| Formula | Symmetry | Functional | Result |
|---|---|---|---|
| Cd4S2TeSe | P4mm | rVV10 | volume of the conventional unit cell 203.0 Å³; number of formula units Z 1 |
| manganese cobalt gallium germanide (Mn3Co3GaGe) | P4mm | DFT (PBEsol) | volume of the conventional unit cell 91.27 Å³; number of formula units Z 1; volume per atom 11.41 Å³ |
| Al8C2S7O | Cm | r2SCAN meta-GGA | volume of the conventional unit cell (36 atoms) 668.4 Å³ |
| SrMgSi3 | I-4m2 | DFT (PBEsol) | volume of the conventional unit cell (Z = 2) 205.0 Å³ |